r2SCAN+U run on cubic MoAlF6 (No. 225) finished: volume per atom = 14 Å³/atom